Computed values

- Co1 Mo1 O6 Sr2 in P-1, no. 2: r2SCAN+U (remark: without LO-TO splitting) maximum zone-center phonon frequency (no LO-TO splitting) 803 cm^-1
- BiAuS$_2$ in P2/c: r2SCAN+rVV10 electric field gradient V$_{zz}$ at Bi -13.0 ×10²¹ V/m², quadrupole asymmetry parameter for bismuth 0.67, abs(C$_Q$) for Bi 133 MHz, position of the highest-frequency peak in the bismuth NQR spectrum 21.3 MHz, electric field gradient V$_{zz}$ at S -4.77 ×10²¹ V/m², quadrupole asymmetry parameter for sulfur 0.71
- ScH$_2$Br in Pca2$_1$, neutral Sc vacancy defect: r2SCAN total magnetic moment difference (cell with one vacancy minus perfect cell) 1 μB
- ZnHg$_4$SSe$_4$ in Imm2, using the ZnCd$_4$SSe$_4$ cell parameters: r2SCAN average distance from each atom to its closest neighbor 2.569 Å, mean distance d$_{avg}$ of the 4 nearest atoms from the Hg site 2.637 Å